First-principles data

DFT (PBE) gives Pd2GeSi (Pmn21) a unit cell volume of 126.6 Å³, a number of formula units Z of 2 and a volume per atom of 15.82 Å³. SevenNet-l3i5 (machine-learned potential) gives CoPS (cobalt phosphosulphide) (P21/c) a unit cell volume of 162.0 Å³ and a number of atoms in the cell of 12. DFT (PBEsol) predicts that gadolinium ytterbium aluminum oxide (GdYbAl2O6) (P-3m1) has a unit cell volume of 116.3 Å³, a number of formula units Z of 1 and a volume per atom of 11.63 Å³. HSE06 hybrid DFT gives Ca3In2N4 (Pnnm) a unit cell volume of 276.5 Å³ and a number of formula units Z of 2. MACE-MPA-0 (machine-learned potential) gives CaBiPO6 (P312) a unit cell volume (Z = 1) of 114.9 Å³ and a volume per atom of 12.77 Å³. MACE-MPA-0 (machine-learned potential) gives PdSi (palladium monosilicide) (P213) a unit cell volume of 113.2 Å³, a number of atoms in the cell of 8 and a volume per atom of 14.16 Å³. r2SCAN meta-GGA gives W4GaGeC2 (P-6m2) a unit cell volume (Z = 1) of 106.7 Å³ and a volume per atom of 13.34 Å³. r2SCAN meta-GGA predicts that BAl4NAs4 (Imm2) has a unit cell volume of 372.8 Å³ and a number of formula units Z of 2. r2SCAN+rVV10 gives SrSiS3 (P21/c) a unit cell volume (Z = 4) of 538.0 Å³ and a volume per atom of 26.90 Å³. r2SCAN+rVV10 predicts that c-boron nitride has a unit cell volume (Z = 4) of 47.07 Å³ and a volume per atom of 5.883 Å³. DFT (PBE) predicts that YNbO4 (yttrium orthoniobate) (P21) has a unit cell volume (Z = 2) of 147.0 Å³. MACE-MPA-0 (machine-learned potential) gives the Ti-Ta-Co-Cu compound Ti3TaCo4Cu4 (Pmm2) a unit cell volume of 153.9 Å³, a number of atoms in the cell of 12 and a volume per atom of 12.83 Å³. MS1 gives PbCd2SeS2 (Cm) a unit cell volume of 358.7 Å³ and a number of formula units Z of 2. DFT (PBEsol) gives the Li-Pb compound Li2Pb5 (P4/mbm) a unit cell volume (14 atoms) of 365.1 Å³ and a volume per atom of 26.08 Å³. r2SCAN+D3(BJ)-ATM gives the Rh-Cu-In compound RhCu2In (Cmmm) a unit cell volume of 112.4 Å³ and a number of atoms in the cell of 8. r2SCAN meta-GGA predicts that Y4GeSe3 (Cmmm) has a unit cell volume of 391.7 Å³ and a number of formula units Z of 2. LAK gives the Mn-Pd compound MnPd (P4/mmm) (remark: doubtful: it relaxed to a cell whose proportions differ from the given one's by over 8%) a unit cell volume of 31.89 Å³ and a number of formula units Z of 1. MACE-MPA-0 (machine-learned potential) gives copper gallium chloride (CuGaCl4) (Cmmm) a unit cell volume (Z = 2) of 280.0 Å³. r2SCAN meta-GGA gives the V-Rh-Ir compound VRh2Ir (Cmcm) a unit cell volume (Z = 4) of 216.5 Å³. PBE+D3(BJ) predicts that indium gallium selenide (In3GaSe4) (Pm) has a unit cell volume of 446.2 Å³, a number of formula units Z of 2 and a volume per atom of 27.89 Å³. PBE+D3(BJ) predicts that HfPtS2Se2 (C2/m) has a unit cell volume of 252.2 Å³ and a number of atoms in the cell of 12. r2SCAN+rVV10 predicts that lithium lutetium telluride (LiLuTe6) (Pm-3m) has a unit cell volume (8 atoms) of 240.2 Å³. PBE+D3 predicts that Bi4O3S3 (C2) has a unit cell volume (20 atoms) of 424.4 Å³. DFT (PBE) gives Cu2NiSn (Cmcm) a unit cell volume (16 atoms) of 223.8 Å³. r2SCAN meta-GGA predicts that lanthanum neptunium plutonium nitride (La2NpPuN6) (P21/c) has a unit cell volume of 300.8 Å³ and a number of formula units Z of 2. r2SCAN meta-GGA predicts that barium strontium sulfide (Ba3SrS6) (Imm2) has a unit cell volume (20 atoms) of 560.3 Å³. DFT (PBEsol) predicts that Ba2AlTaO6 (barium aluminum tantalate) (P4/mmm) has a unit cell volume of 128.3 Å³ and a number of formula units Z of 1. r2SCAN meta-GGA predicts that gallium carbide (Ga3C) (R-3m) has a unit cell volume (hexagonal axes, 12 atoms) of 171.0 Å³. DFT (PBE) predicts that Ga5P2As3 (R3m) has a unit cell volume (hexagonal axes, 30 atoms) of 676.8 Å³. r2SCAN meta-GGA predicts that Zn4S3Se (I4/mmm) has a unit cell volume of 269.9 Å³ and a number of formula units Z of 2. DFT (PBEsol) gives rutile vanadium(IV) oxide a unit cell volume of 57.84 Å³ and a number of formula units Z of 2. vdW-DF2 gives ZrTe2S6 (C2/m) a unit cell volume of 487.8 Å³ and a number of atoms in the cell of 18.